| Compound | Symmetry | System | Method | Remark | Result |
|---|---|---|---|---|---|
| NaPO3NH3 | P63 | H vacancy | r2SCAN with HSE06 band edges | - | unpaired electrons (charge +1) 0.00; unpaired electrons (charge 0) 1; unpaired electrons (charge -1) 0.00 |
| Ge1 Pd8 | I4/mmm | (301) surface plane, Ge1 Pd8 termination above Ge1 Pd8 | DFT-r2SCAN | - | tensile surface stress averaged over directions 2.4 N/m |
| tetragonal PbTiO3(100) with a SiSe2(110) overlayer | - | - | r2SCAN+rVV10 | - | work of separation 0.288 J/m²; shortest distance across 2.88 Å; interface dipole -0.320 eV |
| MgScGaO4 | Imma | - | DFT-r2SCAN | - | nearest neighbours (Ga–O) 1.88 Å; nearest neighbours (Mg–O) 2.09 Å; nearest neighbours (Sc–O) 2.09 Å |
| B1 Mn1 Pb1 | P2_1/m | ↑↑↓↓ spin order | AM05 | - | magnetic moment 0.0 μB per atom |
| Ba1 C4 O12 Zn3 | R32 | - | DFT-HSE06 | - | calculated band gap 5.9 eV |
| Ag4 Au4 Sn1 | I4/mmm | - | r2SCAN+rVV10 | - | magnetic moment 0.0 μB per atom |
| Ba1 Fe4 Lu1 O7 | I-4 | - | DFT-r2SCAN | - | density of states within about 0.4 eV of the Fermi level 0.342 states/eV per atom; spin polarisation near the Fermi level -100 %; largest spin moment on one atom 3.720 μB |
| F3 H1 Li4 | Pm-3m | - | DFT-r2SCAN | - | volume 8 Å³ per atom |
| Al1 Cu1 Rh2 | Fm-3m | - | DFT-r2SCAN | - | plasma frequency 5.97 eV; rms Fermi velocity 4.73 ×10⁵ m/s; resistivity times mean free path 7.20 ×10⁻¹⁶ Ω m² |
| Au3 Cu3 Ga2 | R32 | - | DFT-r2SCAN | - | quadrupole coupling size (Ga) 5.94 MHz; highest NQR line (Ga) 2.97 MHz |
| CsBeSb | P-6m2 | - | DFT-PBEsol | doubtful | static dielectric constant 11 |
| As2 La1 Ni2 | Fmmm | - | DFT-HSE06 | - | calculated band gap 0.0 eV |
| EuCl2 | Pnma | - | r2SCAN+rVV10 shifted to the HSE06 gap | - | refractive index at long wavelengths 1.86; electronic permittivity 3.44; refractive index at 589 nm 1.89; birefringence at long wavelengths 0.005; birefringence at 589 nm 0.004; Abbe number 28 |
| Ag1 Bi1 S4 Zr1 | Imma | absolute temperature 300 K | DFT-r2SCAN | - | lattice thermal conductivity within one 100 nm grain (a) 1.3 W/(m K); lattice thermal conductivity within one 100 nm grain (b) 1.2 W/(m K); lattice thermal conductivity within one 100 nm grain (c) 1.2 W/(m K) |
| Ca1 O6 Pb2 Ti1 | P4mm | under biaxial strain of +0.75% in the (001) plane | DFT-r2SCAN | - | volume 14 Å³ per atom |